r²SCAN run on cadmium hexafluorozirconate (Fm-3m) finished: E above hull = 37 meV/atom, cohesive energy Ec = 4.94 eV/atom, crystallographic density Dx = 3.48 g/cm³
r2SCAN with HSE06 band edges run on sodium metaphosphate (P-1), calcium substitutional on sodium (Ca_{Na}), 2i, frac. coords. 0.42 0.74 0.7, growth conditions minimizing the defect's E_form (remark: further charges may be stable) finished: midgap formation energy = 0.42 eV
r²SCAN run on WMoPt2 (P4/mmm) finished: crystallographic density Dx = 18.21 g/cm³, ⟨dNN⟩ = 2.715 Å, cell parameter a = 2.715 Å, lattice constant c = 8.291 Å, ⟨d⟩ from the Pt site to its 12 NNs = 2.788 Å
r²SCAN run on MgPt5Si(001) surface (P4/mmm) finished: vacuum work function = 5.0 eV
r²SCAN run on Cu2Au7Al2 (Immm) finished: absorption cross section per particle volume (C_abs/V) for a small sphere immersed in water, 400 to 700 nm = 23 μm²/μm³, absorption cross section per particle volume (C_abs/V) for a small sphere immersed in water, 700 to 1350 nm = 3.0 μm²/μm³
r2SCAN+U run on Y2CoAlO6 (P21/c) finished: electron occupation of the 2p subshell per oxygen atom = 5.0, VBM-referenced center of mass of the occupied O 2p partial DOS = -2.62 eV
r²SCAN run on Pd6AlSn (P4/mmm) (remark: metallic, and in good metals electrons carry most of the heat) finished: B/G ratio = 3.49, speed of sound (longitudinal) = 4.74 km/s, transverse speed of sound = 2.16 km/s, average speed of sound = 2.43 km/s, Debye temperature = 292 K, minimum lattice contribution to the thermal conductivity = 0.82 W m⁻¹ K⁻¹
r²SCAN run on Ba2AgAu4Zn3 (P-4m2) finished: average volume per atom = 23 Å³ per atom
r²SCAN run on Sr2Mg3ZnGe4 (P-4m2) finished: reflectance at 450 nm = 51 %, reflectance at 550 nm = 40 %, reflectance at 633 nm = 38 %, reflectance at 650 nm = 37 %
r2SCAN+rVV10 run on BaBi2O6 (P-31m), (2-1-12) surface finished: E_surf = 1.0 J/m2
HSE06 run on MgCd2Zn3S6 (P3m1) finished: calculated Eg (direct) = 2.575 eV, mh* (harmonic average over directions) = 0.618 m_e
LDA run on TiTaFePt (F-43m) finished: electronic density of states near the Fermi level (within about 0.2 eV) = 1.224 states/eV per atom, average band velocity magnitude at EF = 3.248 10⁵ m/s, spin polarization near EF = 3.26 %, maximum site-projected spin moment = 1.250 μB
r²SCAN run on Ba2Ge(001) surface (Pnma) finished: valence band maximum below the vacuum level = 2.0 eV
PBEsol run on BaB2HfO6 (R-3) finished: minimum optical phonon frequency ω_min at the Γ point (imaginary modes negative) = 72.60 cm-1, relative permittivity εr (electronic contribution, averaged over directions) = 3.448, direction-averaged n(0) = 1.857, double refraction (ne − no) = -0.149
PBEsol run on zinc-blende magnesium telluride finished: relative permittivity εr (electronic contribution, averaged over directions) = 5.605, direction-averaged n(0) = 2.368, double refraction (ne − no) = 0.000
r²SCAN run on WNbZrSnS8 (P-1) (remark: without LO-TO splitting) finished: highest optical phonon frequency at Γ = 357 cm-1
r²SCAN run on CaFeOSe (Cmc21) finished: square root of the per-axis mean-square displacement (MSD) of Ca at 0 K = 0.051 Å, square root of the per-axis mean-square displacement (MSD) of Fe at 0 K = 0.048 Å, square root of the per-axis mean-square displacement (MSD) of O at 0 K = 0.058 Å, square root of the per-axis mean-square displacement (MSD) of Se at 0 K = 0.044 Å
r2SCAN with HSE06 band edges run on potassium triniobate (Cmcm), neodymium substitutional on potassium (Nd_{K}), optimal growth conditions for forming the defect (remark: further charges may be stable) finished: formation energy (charge +2, Fermi level at VBM) = -6.50 eV
r²SCAN run on glassy Al2O3-doped SiO2 (10.5 mol% Al2O3) (remark: a learned potential made the glass) finished: total dielectric constant (electronic + ionic) = 4.170
r²SCAN run on V3Zn (Cmmm) finished: V 3d partial density of states at the Fermi level per eV per V atom = 0.93, Zn 3d partial density of states at the Fermi level per eV per Zn atom = 0.017
r²SCAN run on Ba3In2Sn9 (Immm) finished: L* = 84, color coordinate a* = 2, b* = 2, metric chroma C*ab = 3
r²SCAN run on ZrCr2 (Cmcm) finished: imaginary part of the interband dielectric function at 0.5 eV = 89, imaginary part of the interband dielectric function at 0.75 eV = 63, imaginary part of the interband dielectric function at 1 eV = 45, imaginary part of the interband dielectric function at 1.25 eV = 35, imaginary part of the interband dielectric function at 1.5 eV = 29, imaginary part of the interband dielectric function at 2 eV = 25
Boltzmann equation in r2SCAN+rVV10 run on In4TeSe2 (Pnnm), temperature: 300 finished: isotropic average of the lattice thermal conductivity tensor at 300 K (Boltzmann transport, r2SCAN meta-GGA) = 0.52 W m⁻¹ K⁻¹, minimum over directions of the lattice thermal conductivity κl at 300 K from r2SCAN Boltzmann transport = 0.41 W m⁻¹ K⁻¹, max-to-min anisotropy ratio of the phonon thermal conductivity at 300 K from r²SCAN BTE calculations = 1.71, mean ratio of phonon line width to phonon frequency at 300 K (DFT-BTE, r2SCAN) = 5.39 %, wave-like tunneling fraction of the lattice thermal conductivity at 300 K from the Boltzmann transport equation with r2SCAN = 25.20 %
r²SCAN run on KNa2MnGa2O6(OH)4 (P1) finished: average volume per atom = 12 Å³ per atom